First-principles data

With PET-MAD-S 1.6 (machine-learned potential), we obtain for cubic Rb2NbI6 (Fm-3m, cubic) a cell volume of 1500 Å³, a number of formula units Z of 4 and a volume per atom of 41.67 Å³.

Calculations on BeThB2O6 (P21) with r2SCAN meta-GGA yield a cell volume of 172.6 Å³, a number of formula units Z of 2 and a volume per atom of 8.630 Å³.

With r2SCAN meta-GGA, we obtain for SrTiNb2N5 (Immm) a cell volume of 471.6 Å³ and a number of formula units Z of 4.

Calculations on orthorhombic GeTi3C3Sn (Amm2, orthorhombic) with HSE06 hybrid DFT yield a cell volume of 256.1 Å³ and a number of formula units Z of 2.

With optB88-vdW, we obtain for trigonal K3NaS2O8 (P-3m1, trigonal) a cell volume (14 atoms) of 201.6 Å³ and a volume per atom of 14.40 Å³.

With GGA-PBEsol, we obtain for rhombohedral Ca4ZnO5 (R-3m, rhombohedral) a cell volume (hexagonal axes, Z = 3) of 381.9 Å³ and a volume per atom of 12.73 Å³.

With EAM (force field), we obtain for FePt2Ni (Cmmm) a cell volume (Z = 2) of 101.6 Å³.

With PET-OMAD-S (machine-learned potential), we obtain for hexagonal MoAl5 (P6322, hexagonal) a cell volume (Z = 2) of 181.5 Å³.